compound & symmetry & case & functional & remark & result & experiment \\
\hline
monoclinic Fe$_{2}$AgCl$_{6}$ & C2 & - & r2SCAN+U+rVV10 & - & Fe–Cl nearest-neighbor distance 2.18 Å; Ag–Cl nearest-neighbor distance 2.60 Å & - \\
cubic AuNi$_{4}$Sc & F$\bar{4}$3m & - & r²SCAN & - & cell volume per atom 12.9 A^3/atom & - \\
tetragonal Al$_{2}$TiZr & P4/mmm & - & r²SCAN & - & product of resistivity and electron mean free path along the least favourable axis 17.5 ×10⁻¹⁶ Ω m² & - \\
tetragonal MnSr$_{2}$O$_{2}$Cl$_{2}$ & I4/mmm & - & PBEsol+DMFT & - & calculated electronic band gap 2.67 eV & - \\
a-Hf$_{20.9}$Al$_{12.8}$Zr$_{1.8}$O$_{64.5}$ & - & - & r²SCAN & a learned potential made the glass & static relative permittivity ε$_{r}$ 15.963 & - \\
monoclinic RhFeNa$_{2}$O$_{4}$ & P2/m & - & r2SCAN+U & - & formation energy relative to the convex hull 0.0 meV per atom; mass per unit volume 5.24 g/cm3 & - \\
tetragonal Ni$_{4}$SrAs$_{3}$ & P4/mmm & - & r²SCAN & - & Ni–As nearest-neighbor distance 2.33 Å; Sr–As nearest-neighbor distance 3.27 Å & - \\
monoclinic Mo$_{2}$YCsO$_{8}$ & P2/c & conduction electrons & HSE06 with spin–orbit coupling & - & Seebeck coefficient (1e+18 cm⁻³ doping, 600 K) -734 uV/K; Seebeck coefficient (1e+19 cm⁻³ doping, 600 K) -536 uV/K; Seebeck coefficient (1e+20 cm⁻³ doping, 600 K) -339 uV/K; Seebeck coefficient (1e+21 cm⁻³ doping, 600 K) -155 uV/K & - \\
tetragonal GaInAu$_{2}$La & P4/nmm & - & r²SCAN & - & Ga 4p contribution to N(E$_{F}$) in states per eV per Ga atom 0.39 & - \\
tetragonal V$_{2}$FeO$_{6}$ & P4$_{2}$nm & - & r2SCAN+U & - & formation energy relative to the convex hull 60 meV per atom; mass per unit volume 4.72 g/cm3 & - \\
Na4TlRh3O8 & R-3m & - & r²SCAN & - & in-plane electron effective mass m*$_{ab}$ 1.5 m_0; conduction-band effective mass along c 1.2 m_0 & - \\
Ca2Pt2Al3 & C2/m & - & r²SCAN & - & bulk modulus B 81 GPa & - \\
cubic InVRu$_{2}$ & Fm$\bar{3}$m & - & r2SCAN+rVV10 & - & modulus of rigidity (G) 105 GPa; elastic modulus 275 GPa & - \\
orthorhombic Ag$_{2}$Sr & Imma & - & r²SCAN & - & width of the hyperbolic region 0.00 eV; mean imaginary part of the interband dielectric function from 800 to 2500 nm 25 & - \\
Cu2CoSiS4 & I-42m & - & r2SCAN and PBEsol+U & signs depend on the cell's orientation & piezoelectric matrix element e$_{14}$ (stress-charge form) 0.20 C m⁻²; piezoelectric matrix element e$_{36}$ (stress-charge form) 0.00 C m⁻² & - \\
Zr3Ag2Zn4 & P-3m1 & - & r²SCAN & - & elastic stiffness constant C$_{11}$ 191 GPa; elastic stiffness constant C$_{12}$ 78.2 GPa; elastic stiffness constant C$_{13}$ 64.8 GPa; elastic stiffness constant C$_{33}$ 214 GPa; elastic stiffness constant C$_{44}$ 21.0 GPa; elastic stiffness constant C$_{14}$ 23.5 GPa & - \\
FeSc2S4 & Fd-3m & - & r²SCAN & - & formation energy from the elements -1.70 eV atom⁻¹ & - \\
tetragonal Zn$_{2}$CdMgO$_{4}$ & I$\bar{4}$2m & - & r²SCAN & - & pressure coefficient of the band gap dE_g/dP 9.0 meV/GPa; calculated band gap volume deformation potential -1.18 eV; calculated dE_g^dir/d ln V -1.18 eV; bulk modulus (K) 131 GPa & - \\
NiAs-type MgTe & P63/mmc & - & r2SCAN+rVV10 & - & Mg–Te nearest-neighbor distance 2.96 Å & - \\
LiNbO3-type ZnSnO3 & R3c & +3% biaxial strain in the (11-20) plane & HSE06 & - & calculated electronic band gap 2.73 eV & unstrained ZnSnO3 (R3c): band gap 3.4 eV \\
orthorhombic Al$_{2}$NiIr$_{2}$MnZr$_{2}$ & Fmm2 & - & MACE-MPA-0 (machine-learned potential) & - & cell volume per atom 15.3 A^3/atom & - \\
trigonal Mo$_{2}$CeCsO$_{8}$ & P$\bar{3}$m1 & - & r2SCAN+U & - & on-site magnetic moment m_Ce 0.95 Bohr magnetons & - \\
Ta2NbZn & P4/mmm & - & r²SCAN & - & L* (CIELAB colour) 81; redness (a*) 0.00; CIELAB b* 5; metric chroma C*$_{ab}$ 5 & - \\
orthorhombic WIn$_{2}$O$_{6}$ & P2$_{1}$2$_{1}$2$_{1}$ & - & r²SCAN & - & formation energy relative to the convex hull 8 meV per atom; cohesive energy 5.36 eV atom⁻¹; mass per unit volume 7.65 g/cm3; heat of formation with spin-orbit effects included -2.041 eV atom⁻¹ & - \\